Simulation summary

- LiPuO₃ [#194]: DFT (r2SCAN) total spin moment 0.00 μB/formula unit
- CoNiTe2O2 [P4mm]: DFT (r2SCAN) (remark: another spin order may be lower) total spin moment 1.00 μB/formula unit
- Li₇Al [#225]: DFT (PBE) total spin moment 0.00 μB/formula unit
- Hf₅FeBi₃ [#193]: DFT (PBE) total spin moment 0.00 μB/formula unit
- Pd₄SiTe [#123]: DFT (r2SCAN) total spin moment 0.00 μB/formula unit
- Mn₆C₂O [#136]: hybrid DFT (HSE06) (remark: another spin order may be lower) total spin moment 20.11 μB/formula unit
- TlAuTe2 [P4/mbm]: r²SCAN+rVV10 total spin moment 0.00 μB/formula unit
- YCu₄Be [#187]: DFT (r2SCAN) total spin moment 0.00 μB/formula unit
- EuSrAu2As2 [P-3m1]: DFT (PBEsol) (remark: another spin order may be lower) total spin moment 6.98 μB/formula unit
- FeRu₃Ga₄ [#123]: DFT (r2SCAN) (remark: doubtful; another spin order may be lower) total spin moment 2.59 μB/formula unit
- MgFeO₃ [#148]: LDA+U (remark: other calculations of this phase find no net moment) total spin moment 4.0 μB/formula unit
- MgInSi [#164]: DFT (r2SCAN) total spin moment 0.00 μB/formula unit
- TiBe8Sn7As12P4 [P1]: r²SCANh total spin moment 0.00 μB/formula unit
- Na6MnCl8 [Fm-3m]: PBE+rVV10L+U (remark: other calculations of this phase find no net moment) total spin moment 5.00 μB/formula unit
- Cs₃Ho₂Cl₉ [#167]: r²SCAN+rVV10 (remark: 4f moments left out) total spin moment 0.00 μB/formula unit
- Ti₂RuAl [#123]: DFT (PBEsol) total spin moment 0.00 μB/formula unit
- MgV2Se4 [Fd-3m]: DFT (PBEsol) (remark: another spin order may be lower) total spin moment 4.00 μB/formula unit
- LuCuB₄ [#65]: DFT (r2SCAN) total spin moment 0.00 μB/formula unit
- MnPt₂ [#71]: OFR2 (remark: not the ground state) total spin moment 3.74 μB/formula unit
- Ba2Ti2Te5 [P-1]: DFT (r2SCAN) total spin moment 0.00 μB/formula unit
- Sr₂MnBiO₆ [#12]: TASK (remark: another spin order may be lower) total spin moment 3.67 μB/formula unit
- NbSCl3 [P2/c]: r²SCAN+rVV10 total spin moment 0.00 μB/formula unit
- Co2Fe6VO8(PO4)3 [P1]: r²SCAN+U total spin moment 0.00 μB/formula unit
- lanthanum(II) bromide [#139]: DFT (PBE) total spin moment 0.00 μB/formula unit
- FeCoPd₂ [#47]: PW91 (remark: another spin order may be lower) total spin moment 5.64 μB/formula unit
- AgCd₂AlO₄ [#121]: DFT (r2SCAN) total spin moment 0.00 μB/formula unit
- Ti₆RhZn [#200]: DFT (PBE) total spin moment 0.00 μB/formula unit
- Ba2SnPbOs2O12 [C2]: DFT (r2SCAN) (remark: another spin order may be lower) total spin moment 2.00 μB/formula unit
- TiV₃Ru₄ [#229]: r²SCAN+SOC (remark: another spin order may be lower) total spin moment 2.40 μB/formula unit
- antimonous chloride [#176]: DFT (r2SCAN) total spin moment 0.00 μB/formula unit
- Pd2SnTe6 [P-3m1]: DFT (r2SCAN) total spin moment 0.00 μB/formula unit
- Mn₃Ni₂ [#123]: DFT-LDA (remark: doubtful) total spin moment 8.82 μB/formula unit